MACE-MPA-0 (machine-learned potential) run on rhombohedral Ti8Pb3SiN4 [R-3m] finished: unit cell volume (hexagonal axes, 48 atoms) = 702.8 Å³
GFN1-xTB (tight binding) run on orthorhombic Mo2WVS8 [Pmm2] (remark: doubtful: it relaxed to a cell whose proportions differ from the given one's by over 8%) finished: volume of the unit cell = 201.3 Å³, number of formula units Z = 1
r2SCAN meta-GGA run on Zr2AlC MAX phase [P6_3/mmc] finished: unit cell volume = 139.1 Å³, number of formula units Z = 2, volume per atom = 17.39 Å³
r2SCAN+D3(BJ) run on tetragonal MgGeO2 [I4mm] finished: volume of the conventional unit cell (8 atoms) = 115.3 Å³
r2SCAN+rVV10 run on tetragonal Li2BrCl [I-42d] finished: volume of the conventional unit cell = 354.7 Å³, number of formula units Z = 4
DFT (PBE) run on monoclinic Li4Ga2AlInO8 [C2] finished: cell volume = 381.3 Å³, number of formula units Z = 2
DFT-LDA run on trigonal LiSbSe2 [P3m1] finished: unit cell volume = 109.0 Å³, number of formula units Z = 1
r2SCAN meta-GGA run on Ga3As2Sb [P2/m] finished: volume of the unit cell = 246.6 Å³, number of atoms in the cell = 12
BEEF-vdW run on fcc Pb finished: cell volume (4 atoms) = 133.1 Å³, volume per atom = 33.28 Å³
PET-OMat-S (machine-learned potential) run on tetragonal Zr2TaGe2 [P4/mbm] finished: cell volume (Z = 2) = 185.5 Å³
r2SCAN+U run on FeO2 [I-42d] finished: unit cell volume = 176.3 Å³, number of formula units Z = 4
rev-vdW-DF2 run on Pd2CuZn6 [P-62m] finished: unit cell volume = 127.5 Å³, number of formula units Z = 1
r2SCAN meta-GGA run on orthorhombic ScIr2AuB2 [Cmmm] finished: volume of the conventional unit cell (12 atoms) = 163.4 Å³
optPBE-vdW run on monoclinic La2NiPtZn [Cm] finished: volume of the conventional unit cell = 223.3 Å³, number of formula units Z = 2
r2SCAN meta-GGA run on cubic Ba2MgSeO6 [Fm-3m] finished: volume of the conventional unit cell = 504.9 Å³, number of formula units Z = 4
r2SCAN meta-GGA run on cubic TaTc [Pm-3m] finished: conventional cell volume = 31.88 Å³, number of formula units Z = 1
SCAN run on trigonal YLuLa2O6 [P-3m1] finished: volume of the unit cell = 165.8 Å³, number of atoms in the cell = 10
BEEF-vdW run on rhombohedral ZnMoF6 [R-3] finished: conventional cell volume (hexagonal axes, Z = 3) = 339.1 Å³
DFT (PBEsol) run on rhombohedral Y5Sc3Sb8 [R-3m] finished: conventional cell volume (hexagonal axes, Z = 3) = 1299 Å³
r2SCAN+rVV10 run on W2Ru5Co [Amm2] finished: cell volume = 216.5 Å³, number of formula units Z = 2
DFT (PBEsol) run on hexagonal ZrPtGa [P-62m] finished: cell volume V = 155.2 Å³, number of formula units Z = 3
r2SCAN meta-GGA run on monoclinic Na2HPO4 [P2_1] finished: cell volume V (16 atoms) = 180.5 Å³
HSE06 hybrid DFT run on orthorhombic LuAlTa2O8 [Imm2] finished: cell volume = 277.0 Å³, number of formula units Z = 2, volume per atom = 11.54 Å³
r2SCAN meta-GGA run on orthorhombic MgCN2 [Pnma] finished: volume of the conventional unit cell = 169.0 Å³, number of atoms in the cell = 16, volume per atom = 10.56 Å³